Calculated properties

compound; space group; system; functional; magnetic-ion contribution to the states at the poorer edge of the DMFT gap (0 if there is no gap or a wide band sets it) [%]; electronic heat capacity coefficient by DMFT [mJ/(mol K²)]
La-Co-Tl compound La12Co6Tl; Im-3; -; PBEsol+DMFT at 600 K with a fixed double counting; 0.00; 46.0
Y2OsGa3; Cm; double counting: fixed, bands: r2scan, kelvin: 600; r²SCAN+DMFT at 600 K with a fixed double counting; 0.00; 8.52
Fe2NiB; Pnma; -; r²SCAN+DMFT at 600 K with a fixed double counting; 0.00; 42.0
strontium nickel phosphide SrNi2P4; Fddd; -; PBEsol+DMFT at 600 K with a fixed double counting; 0.00; 7
NiPd4; P-3m1; double counting: fixed, bands: r2scan, kelvin: 600; r²SCAN+DMFT at 600 K with a fixed double counting; 0.00; 43.5
CoBe4Ga; F-43m; double counting: fixed, bands: r2scan, kelvin: 600; r²SCAN+DMFT at 600 K with a fixed double counting; 0.00; 3.6
Sc-Fe compound Sc2Fe; P-1; -; r²SCAN+DMFT at 600 K with a fixed double counting; 0.00; 8.4
Ti3(CN2)4; P63/mmc; double counting: fixed, bands: r2scan, kelvin: 600; r²SCAN+DMFT at 600 K with a fixed double counting; 0.00; 27